monoclinic Co$_3$(AsO$_4$)$_2$ in P2$_1$/c, monoclinic, temperature: 1200
functional: PET-OMat corrected by r2SCAN+U, by classical dynamics at 300 K
linear expansion coefficient α at 300 K from MD with a DFT-corrected force field: 12.0 ppm/°C

trigonal Y$_3$As$_2$Te in P$\bar{3}$m1, trigonal
functional: r2SCAN+rVV10
reflectivity (450 nm): 33 %
reflectivity (550 nm): 27 %
reflectivity (633 nm): 26 %
reflectivity (650 nm): 25 %

rhombohedral Ni$_2$InSbO$_6$ in R3, rhombohedral
functional: GW (G0W0@r2SCAN)
calculated band-gap energy: 2.41 eV

monoclinic K$_3$H$_5$P$_4$O$_{14}$ in C2/c, monoclinic
functional: r²SCAN
elastic tensor component C$_{44}$: 15.9 GPa
elastic tensor component C$_{55}$: 25.3 GPa
elastic tensor component C$_{66}$: 10.1 GPa
elastic tensor component C$_{15}$: 11.7 GPa
elastic tensor component C$_{25}$: -6.6 GPa
elastic tensor component C$_{35}$: 2.7 GPa

monoclinic YAu$_8$Al$_2$ in C2/m, monoclinic
functional: r²SCAN
calculated band-gap energy: 0.00 eV

rhombohedral PaOI$_2$ in R3m, rhombohedral, 600 K
functional: r2SCAN+rVV10
median group speed of heat-carrying modes in the direction of best heat conduction: 1.7 km s⁻¹
median lifetime of heat-carrying phonons along the direction of highest thermal conductivity: 6.1 ps

Ga4AlP4Sb in Imm2, -3% biaxial strain in the (001) plane
functional: PBEsol
energy difference ΔE with respect to the unstrained lattice: 16.12 meV per atom
average in-plane normal stress (+ tensile, − compressive): -4.127 GPa

monoclinic Nb$_6$Pt$_3$CuNi$_2$ in C2/m, monoclinic, at 20 GPa
functional: r²SCAN
remark: without LO-TO splitting
highest optical phonon frequency at Γ: 307 cm-1

(10$\bar{1}$1) rhombohedral Li$_2$SrZn$_2$Si$_2$ surface in R$\bar{3}$m, rhombohedral
functional: r²SCAN
surface energy σ: 0.48 J m-2

ZrAuIn in F-43m, Sn on In's site
functional: r2SCAN with HSE06 band edges
remark: Its formation energy is below zero at every Fermi level, so either the crystal takes up this defect in bulk, or a competing phase that would limit it isn't listed
(+1/0) charge transition level above the VBM: 0.67 eV
(+1/0) charge transition level below the CBM: 0.01 eV

CdGa4P4S in R3m, at 300 K
functional: r²SCAN
cutoff frequency for 50% of the phonon heat transport: 74 cm-1
cutoff frequency for 90% of the phonon heat transport: 123 cm-1

VCr2CoAs3 in C2/m
functional: r2SCAN+rVV10
net magnetization: 0.70 μ_B/atom